DFT results

When Pd3Rh/Rh/Pt(111) under +1.5% strain is calculated with PBE, the d-band centroid is -2.07 eV.
When the Pd3Au overlayer on Ru(0001) is calculated with RPBE, the d-band centroid is -2.19 eV, the energy of the most favorable exchange with the second layer is 1.71 eV and the OH adsorption energy minus the scaling prediction is 0.09 eV.